Calculated properties

Task: estimate the RPA result for ReB4 (P63/mmc) (on the r2SCAN structure) (remark: Reuss's bound; only a stand-in for this quantity).
Answer: bulk elastic modulus 315 GPa

Q: What does r2SCAN meta-GGA give for cubic perovskite RbHgF3 (Pm-3m)?
A: The clamped-ion dielectric permittivity ε(∞) is 2.76, the refractive index is 1.66, the birefringence is 0.000, the sub-bandgap reflectance is 0.062, the electronic polarizability volume is 8.26 Å³ per formula unit and the highest infrared-active longitudinal optical mode frequency is 447 cm^-1.

Task: estimate the r2SCAN meta-GGA result for Ag2Ga6Mg (No. 14).
Answer: main component Vzz of the EFG tensor at Mg -0.77 ×10²¹ V/m², EFG asymmetry (Mg) 0.28, Mg quadrupolar coupling magnitude 3.68 MHz, highest NQR transition frequency for Mg 1.09 MHz, main component Vzz of the EFG tensor at Ag 3.02 ×10²¹ V/m² and EFG asymmetry (Ag) 0.96

Q: What does r²SCAN+DMFT at 600 K with a fixed double counting give for B4Mn3Mo (No. 6)?
A: The percentage of magnetic-ion-derived states at the poorer edge of the DMFT gap Eg, reported as 0 if Eg is zero or set by a wide band is 0.00 %.

Q: What does r2SCAN meta-GGA give for a neutral vacant technetium site in B2 TcV (Tc-rich limit)?
A: The unrelaxed formation energy E_f is 3.49 eV and the change in net magnetisation is 0.0 μ_B.

Task: estimate the r²SCAN+rVV10 result for BrCl3K2Pd (No. 38).
Answer: hole effective mass along the a axis 1.5 m₀

Q: What does r²SCAN and r²SCAN+rVV10 give for AgBaS2SeY (No. 63)?
A: The clamped-ion dielectric permittivity ε(∞) is 6.02, the ionic permittivity is 10.2, the refractive index is 2.45, the birefringence is 0.145, the sub-bandgap reflectance is 0.177 and the electronic polarizability volume is 22.6 Å³ per formula unit.

Task: estimate the r²SCAN+rVV10 shifted to the HSE06 gap result for Cl8Na6Sr (No. 225).
Answer: static refractive index n(0) 1.60, clamped-ion dielectric permittivity ε(∞) 2.57, RI at 589 nm 1.62, Vd 48, direct absorption onset at α = 1 μm⁻¹ 6.60 eV and calculated absorption onset relative to the band gap 0.01 eV

Task: estimate the r²SCAN+rVV10 result for Cl3GdI3K3 (No. 146) (remark: the magnetic order is undecided).
Answer: largest atomic magnetic moment 6.95 μ_B, saturation magnetisation μ_0M_s 0.21 T and FM stabilisation energy against the most favourable competing order 0.0 meV per magnetic atom

Task: estimate the r2SCAN meta-GGA result for CuGa3La (No. 119).
Answer: small-sphere absorption in water over the 400–700 nm range 13 μm²/μm³ and small-sphere absorption in water over the 700–1350 nm range 5.2 μm²/μm³

Q: What does r2SCAN meta-GGA give for IrSi on Si(111), with segregated Mg?
A: The specific interface energy γi is 0.56 J m-2.

Q: What does GGA-PBEsol give for CuInO6Sn2 (No. 146)?
A: The C44 is 38.75 GPa, the ν_VRH is 0.328, the longitudinal sound velocity vl (polycrystalline) is 5.381 km s⁻¹, the aggregate shear-wave velocity VS is 2.725 km s⁻¹ and the elastic-constant Debye temperature TD is 393.1 K.

Task: estimate the HSE06 hybrid DFT result for NbO6VZn (No. 8) (-2% [100] uniaxial strain).
Answer: volume 11.7 Å³ per atom

Task: estimate the r²SCAN with HSE06 band edges result for Sn vacancy in Li2ZnSnSe4 (Pc) (in the growth that favours it most).
Answer: charge-state +2 formation energy (EF at the VB maximum) 0.19 eV, charge-state +1 formation energy (EF at the VB maximum) 0.88 eV, charge-state 0 formation energy (EF at the VB maximum) 2.15 eV, charge-state -1 formation energy (EF at the VB maximum) 4.37 eV, charge-state -2 formation energy (EF at the VB maximum) 6.12 eV and charge-state -3 formation energy (EF at the VB maximum) 8.19 eV

Task: estimate the HSE06 hybrid DFT result for BaGa12O19 (P63mc).
Answer: calculated direct gap Eg^dir 4.14 eV, calculated Eg (with SOC) 4.10 eV, ρ_calc 6.31 g/cm3 and ΔE vs. competing phases 11 meV/atom

Task: estimate the HSE06 hybrid DFT result for amorphous Si70Sc20Ti10 oxide (remark: a learned potential made the glass).
Answer: calculated bandgap energy with band tails included 4.564 eV

Task: estimate the r2SCAN meta-GGA result for cation-ordered rocksalt Li3NbO4.
Answer: one-dimensional rms displacement of Li atoms at 0 K 0.087 angstrom, one-dimensional rms displacement of Nb atoms at 0 K 0.033 angstrom and one-dimensional rms displacement of O atoms at 0 K 0.055 angstrom

Q: What does r²SCAN+rVV10 give for a (111)-oriented rocksalt SbTm surface (outermost layer a half layer of Sb, subsurface Tm)?
A: The specific surface energy is 1.72 J m-2.

Task: estimate the r²SCAN+rVV10 result for a (103)-oriented ordered Mg0.2Hg0.8Se surface (No. 119) (outermost layer Se, subsurface Mg).
Answer: workfunction 6.28 eV

Task: estimate the r2SCAN meta-GGA result for AgCs2Se4Ta (No. 70) (-1% [010] uniaxial strain).
Answer: calculated lowest direct bandgap 2.558 eV

Task: estimate the r²SCAN+rVV10 result for S4WZn (No. 15).
Answer: GH 11.98 GPa, polycrystalline Young's modulus (Hill) 32.15 GPa and ν_VRH 0.342

Task: estimate the r²SCAN+U shifted to the HSE06 gap result for MgCr2O6 (Amm2).
Answer: direct absorption onset at α = 1 μm⁻¹ 3.95 eV, calculated absorption onset relative to the band gap 0.07 eV, direct absorption onset at α = 10 μm⁻¹ 4.30 eV, direct-transition absorption coefficient α(589 nm) 0.00 per μm and theoretical maximum power conversion efficiency of a 0.5 μm thick solar cell from direct absorption 0.0 %

Q: What does r²SCAN+rVV10 give for tetragonal niobium phosphide (001)/tetragonal barium titanate (110)?
A: The shortest interatomic distance across the interface is 1.95 angstrom.

Q: What does MACE-MPA-0 (machine-learned potential) give for Ag4InMn3 (No. 139) (remark: not the ground state)?
A: The softest optical mode frequency at q = 0 (negative if unstable) is 83.21 cm^-1.